Computed values

Li2CaGeSe4 [I-42m] | PET-OMat-S (machine-learned potential) | formation energy: -1.08 eV/atom